r²SCAN gives a RhAgTe4(1 0 0) slab [P2/m] (t_film = 10.2 Å) an average nearest-neighbor distance ⟨d_NN⟩ of 2.657 Å, a height difference between the highest and lowest nuclei in the film of 8.401 Å and a separation of the closest pair of atoms of 2.603 Å.

HSE06 gives a Cd3SnSe4(1 0 0) slab [I-42m] (t_film = 6.2 Å) an average nearest-neighbor distance ⟨d_NN⟩ of 2.530 Å, a height difference between the highest and lowest nuclei in the film of 6.771 Å and a separation of the closest pair of atoms of 2.460 Å.

r²SCAN gives L12 trinickel aluminide (+2% axial strain along [001] at fixed cross-section) an average nearest-neighbor distance ⟨d_NN⟩ of 2.493 Å, a minimum first-shell coordination distance d_min of Ni of 2.493 Å and a maximum distance from Ni to its first-shell neighbors of 2.518 Å.

r²SCAN gives Ca2As2O7 (dicalcium diarsenate) [C2/m] (cell parameters taken from Ca2Ta2O7) an average nearest-neighbor distance ⟨d_NN⟩ of 1.831 Å and a ⟨d⟩ from the As site to its 4 NNs of 1.708 Å.

HSE06 predicts that wurtzite zinc telluride (ε_biax = +3% in the (11-20) plane, all other strains zero) has an average nearest-neighbor distance ⟨d_NN⟩ of 2.700 Å, a minimum first-shell coordination distance d_min of Te of 2.700 Å and a maximum distance from Te to its first-shell neighbors of 2.735 Å.

r²SCAN gives RhAl3 [P63/mmc] (on the lattice of CoAl3) an average nearest-neighbor distance ⟨d_NN⟩ of 2.421 Å and a ⟨d⟩ from the Rh site to its 11 NNs of 2.570 Å.

r²SCAN gives the (010) surface of Mn4GaAl5 [C2/m] (7.9 Å film) an average nearest-neighbor distance ⟨d_NN⟩ of 2.583 Å, a height difference between the highest and lowest nuclei in the film of 6.481 Å and a separation of the closest pair of atoms of 2.531 Å.

r2SCAN+rVV10 gives WVSe4 [Cmm2] (cell parameters taken from WMoSe4) an average nearest-neighbor distance ⟨d_NN⟩ of 2.496 Å and a ⟨d⟩ from the V site to its 6 NNs of 2.492 Å.

r²SCAN gives ordered Ga1.5Al0.5NAs [Pm] (cell parameters taken from Ga3AlN2P2) an average nearest-neighbor distance ⟨d_NN⟩ of 2.023 Å and a ⟨d⟩ from the As site to its 4 NNs of 2.359 Å.

HSE06 gives PbSiN2 [I-42d] (cell parameters taken from CaSiN2) an average nearest-neighbor distance ⟨d_NN⟩ of 1.904 Å and a ⟨d⟩ from the Pb site to its 4 NNs of 2.525 Å.

r²SCAN gives InAlSb2 [P3m1] (+4.5% biaxial strain in the (11-20) plane, other dimensions held) an average nearest-neighbor distance ⟨d_NN⟩ of 2.800 Å, a minimum first-shell coordination distance d_min of Sb of 2.780 Å and a maximum distance from Sb to its first-shell neighbors of 2.958 Å.

PBEsol predicts that a Co2NiCu(1 0 0) slab [I-4m2] (t_film = 5.3 Å) has an average nearest-neighbor distance ⟨d_NN⟩ of 2.414 Å, a height difference between the highest and lowest nuclei in the film of 3.544 Å and a separation of the closest pair of atoms of 2.392 Å.

r²SCAN gives RbHgInF6 [P312] (cell parameters taken from RbHgScF6) an average nearest-neighbor distance ⟨d_NN⟩ of 2.186 Å and a ⟨d⟩ from the In site to its 6 NNs of 2.083 Å.

r²SCAN gives an AgAl3(1 0 0) slab [Pmmn] (t_film = 5.8 Å) an average nearest-neighbor distance ⟨d_NN⟩ of 2.678 Å, a height difference between the highest and lowest nuclei in the film of 4.227 Å and a separation of the closest pair of atoms of 2.619 Å.

r²SCAN predicts that a LaTi2Rh2(1 0 0) slab [I4/mmm] (t_film = 4.3 Å) has an average nearest-neighbor distance ⟨d_NN⟩ of 2.462 Å, a height difference between the highest and lowest nuclei in the film of 2.134 Å and a separation of the closest pair of atoms of 2.310 Å.

HSE06 predicts that Cs2ScI5 [P4/mmm] (+1.5% uniaxial strain along [001], other dimensions held) has an average nearest-neighbor distance ⟨d_NN⟩ of 3.206 Å, a minimum first-shell coordination distance d_min of I of 2.866 Å and a maximum distance from I to its first-shell neighbors of 2.933 Å.

r²SCAN predicts that a ScZnSn(0 1 0) slab [Pnma] (t_film = 4.3 Å) has an average nearest-neighbor distance ⟨d_NN⟩ of 2.814 Å, a height difference between the highest and lowest nuclei in the film of 2.803 Å and a separation of the closest pair of atoms of 2.772 Å.

HSE06 gives La4SnPbO10 [P2/m] (+4.5% axial strain along [010] at fixed cross-section) an average nearest-neighbor distance ⟨d_NN⟩ of 2.264 Å, a minimum first-shell coordination distance d_min of Sn of 2.044 Å and a maximum distance from Sn to its first-shell neighbors of 2.219 Å.

r2SCAN+D3(BJ) gives TaW2SnS8 [P3m1] (+3% axial strain along [11-20] at fixed cross-section) an average nearest-neighbor distance ⟨d_NN⟩ of 2.463 Å, a minimum first-shell coordination distance d_min of Sn of 2.521 Å and a maximum distance from Sn to its first-shell neighbors of 2.541 Å.

r²SCAN gives a LaCu2P2(10-11) slab [P-3m1] (t_film = 12.1 Å) an average nearest-neighbor distance ⟨d_NN⟩ of 2.440 Å, a height difference between the highest and lowest nuclei in the film of 9.615 Å and a separation of the closest pair of atoms of 2.251 Å.

r²SCAN gives the (0 1 0) facet of Cr2B (dichromium boride) [Fddd] (t_film = 5.5 Å) an average nearest-neighbor distance ⟨d_NN⟩ of 2.102 Å, a height difference between the highest and lowest nuclei in the film of 4.403 Å and a separation of the closest pair of atoms of 2.013 Å.

r²SCAN predicts that a La6PS5(0 1 0) slab [C2/m] (t_film = 12.4 Å) has an average nearest-neighbor distance ⟨d_NN⟩ of 2.895 Å, a height difference between the highest and lowest nuclei in the film of 10.47 Å and a separation of the closest pair of atoms of 2.818 Å.

r²SCAN predicts that a CaScTiPt2(1 0 0) slab [I-4m2] (t_film = 8.7 Å) has an average nearest-neighbor distance ⟨d_NN⟩ of 2.640 Å, a height difference between the highest and lowest nuclei in the film of 6.940 Å and a separation of the closest pair of atoms of 2.426 Å.

r²SCAN predicts that Al2BP2As [P3m1] (ε_biax = +1% in the (0001) plane, all other strains zero) has an average nearest-neighbor distance ⟨d_NN⟩ of 2.200 Å, a minimum first-shell coordination distance d_min of B of 1.973 Å and a maximum distance from B to its first-shell neighbors of 1.973 Å.